Computed values

Compound	Space group	Case	Method	Remark	Lowest optical phonon at the zone centre (negative if imaginary) [cm⁻¹]
Al2CuZr	P4/mmm	-	DFT-HSE06	-	109.1
AsGa2InN2	Imm2	under biaxial strain of +1.5% in the (001) plane	DFT-PBEsol	-	64.40
trigonal Se	P3121	-	optB88-vdW	doubtful: it relaxed to a cell whose proportions differ from the given one's by over 8%	114.3
Ge3Se	Cmcm	-	DFT-PBEsol	-	45.21